Simulation summary

crystal, symmetry, theory, remark, result
KN2H2, "C2/m, No. 12", r²SCAN, -, conventional cell volume 319.2 Å³; number of formula units Z 4
RuNiSi2, P21, PBEsol, -, cell volume (Z = 2) 95.69 Å³
Sr3SbBO3, "P63/mmc, No. 194", r²SCAN, -, cell volume V 338.2 Å³; number of atoms in the cell 16
vanadium dioxide(R), -, PET-OMat-S (machine-learned potential), doubtful: it relaxed to a cell whose proportions differ from the given one's by over 8%, unit cell volume 61.81 Å³; number of formula units Z 2
Zn3MgTe4, "P-43m, No. 215", PBEsol, -, volume of the unit cell 233.8 Å³; number of formula units Z 1
Mo3CP, "Cmcm, No. 63", PET-OMat-S (machine-learned potential), -, unit cell volume (Z = 4) 258.6 Å³
CaSF6, "C2/m, No. 12", PBEsol, -, cell volume V 249.7 Å³; number of atoms in the cell 16
Rh3MgB, "P63/mmc, No. 194", optB86b-vdW, -, conventional cell volume 132.7 Å³; number of formula units Z 2
Bi2CuFeAg2O8, "P-4, No. 81", r²SCAN, -, unit-cell volume (Z = 1) 209.5 Å³
MnMg6Se8, "Fm-3m, No. 225", r²SCAN, -, conventional cell volume 1280 Å³; number of atoms in the cell 60
HfCr2SiC4, P3m1, r²SCAN+rVV10, -, unit cell volume 91.53 Å³; number of formula units Z 1; volume per atom 11.44 Å³
Os2VHfP2, "P-62m, No. 189", r²SCAN, -, unit cell volume (Z = 3) 256.1 Å³
CdNi4Sm, "F-43m, No. 216", PBEsol, -, volume of the unit cell 338.9 Å³; number of atoms in the cell 24
ZrTiC2, P2/m, PBEsol, -, cell volume V 46.59 Å³; number of atoms in the cell 4
Pd3LiH4, "Pbam, No. 55", r²SCAN, -, cell volume (16 atoms) 146.9 Å³
GaLa4Te3, "P2/c, No. 13", r²SCAN+rVV10, -, cell volume 536.0 Å³; number of formula units Z 2; volume per atom 33.50 Å³
Mn3Cs2Te4, "Ibam, No. 72", r²SCAN+rVV10, -, cell volume V 1250 Å³; number of formula units Z 4
ZnIr2Ni, "Cm, No. 8", r²SCAN, -, volume of the unit cell 105.4 Å³; number of atoms in the cell 8
MgP4, P21/c, r²SCAN, -, unit cell volume (10 atoms) 197.4 Å³; volume per atom 19.74 Å³
NaBaAs, P-6m2, LDA, -, conventional cell volume (Z = 1) 87.29 Å³; volume per atom 29.10 Å³
Au2CaO3, "Pccm, No. 49", r²SCAN, -, unit-cell volume (12 atoms) 172.0 Å³; volume per atom 14.33 Å³
Bi3Sr6I2Br, "C2/m, No. 12", r²SCAN+D3(BJ)-ATM, -, unit cell volume 947.2 Å³; number of formula units Z 2
C10H6Br2N4, P-1, r²SCAN+D4, -, unit-cell volume 540.1 Å³; number of atoms in the cell 44
ZnO, P4/nmm, LDA, -, cell volume 50.79 Å³; number of formula units Z 2